DFT results

Within LDA, Rb4Na2PAs (No. 187) (remark: doubtful: the gap is so narrow that the bands may be inverted) is found to have a hole effective mass (harmonic mean over directions) of 0.868 m_0. Within r2SCAN, the zinc tin tantalum oxide Zn2SnTa2O8 (No. 15) is found to have a mean Bader effective charge Q_B of Zn of 1.35 e, a mean Bader effective charge Q_B of Sn of 1.57 e, a mean Bader effective charge Q_B of Ta of 2.97 e and a mean Bader effective charge Q_B of O of -1.28 e. Within LDA, the barium silicide BaSi2 (No. 191) (uniaxial [11-20] strain of +0.5%) is found to have a lowest zone-centre optic mode frequency (negative when imaginary) of -82.25 cm^-1. CsClF6 (No. 148) ((0001) biaxial strain, ε = +0.8%) was studied in TASK, where its calculated energy band gap equals 3.99 eV. La2InGa3Al4 (Amm2) (+1.6% uniaxial strain along [001], other dimensions held) was studied in r2SCAN, where its density of states within about 0.2 eV of the Fermi energy equals 0.489 states/eV per atom, its E_strain equals 1.795 meV atom⁻¹ and its longitudinal stress in uniaxial tension (+) or compression (−) equals 1.581 GPa. Within r2SCAN, V2Ir9Cu (P4/mmm) is found to have an avg. Im ε_inter for λ from 800 to 2500 nm of 73. V on In's site in In2O3 (Pbcn) was studied in r²SCAN with HSE06 band edges (remark: further charges may be stable), where its no-phonon line energy for hole trapping by the defect in charge state +1 equals 1.83 eV, its structural relaxation energy after a defect of charge +1 captures a hole equals 0.68 eV, its mean phonon energy ħω for hole capture at q = +1 equals 64 meV, its lower bound on the Huang–Rhys factor S for hole capture in charge state +1 equals 10.6 and its emission peak energy for radiative hole capture in charge state +1 equals 1.14 eV. Within optB88-vdW, Cu6Ag2Ge (Imm2) (remark: doubtful: it includes the strain energy of another functional's geometry) is found to have a ΔH_mix relative to Cu8Ge (I4/mmm) and Ag8Ge (I4/mmm) of 60.62 meV atom⁻¹. Mg2CdZnO4 (I-42m) was studied in r2SCAN, where its largest electro-optic tensor element r_ij equals 2.61 pm/V, its largest product of the cubed refractive index and the Pockels coefficient equals 18.4 pm/V and its maximum electro-optic figure of merit n³r/ε (ε along the field) equals 2.50 pm/V. Ga2SiF6 (No. 58) was studied in r²SCAN shifted to the HSE06 gap, where its n_a(589 nm) equals 1.60, its refractive index along the b axis at 589 nm equals 1.68 and its index of refraction along c at a wavelength of 589 nm equals 1.61. LaCe2In2 (Imm2) was studied in r2SCAN (remark: doubtful: it includes the strain energy of another functional's geometry), where its E_form equals -0.44 eV/atom. B(S) in Sr3B2S6 (No. 15) (8f (0.22, 0.31, 0.78)) was studied in r²SCAN with HSE06 band edges (remark: further charges may be stable), where its unpaired-electron count n_unp at a net charge of +3 equals 0.00, its unpaired-electron count n_unp at a net charge of +2 equals 1, its unpaired-electron count n_unp at a net charge of 0 equals 1, its unpaired-electron count n_unp at a net charge of -1 equals 0.00 and its unpaired-electron count n_unp at a net charge of -2 equals 1. FeInTeO6 (No. 150) was studied in r²SCAN+rVV10, where its volumetric mass density equals 6.33 g/cm^3, its energy above the convex hull of competing phases equals -3 meV atom⁻¹ and its cohesive energy (E_coh) equals 4.59 eV/atom. Within r2SCAN, the Ba-Sr-Pd compound BaSrPd2 (No. 26) is found to have a λ at the reflectance dip of 540 nm and a R at the reflectance dip of 40 %. Within r2SCAN, the W-Mn compound W5Mn (No. 65) is found to have a magnitude of m_s(Mn) with SOC of 2.89 μB and a net spin magnetisation including spin-orbit coupling of 2.23 μB per formula unit. Within r2SCAN, the La-Zn-Al compound LaZnAl (No. 46) is found to have a CIELAB lightness L* of 81, an a* of 0.00, a CIELAB b* of -3 and a CIE 1976 a,b chroma of 3.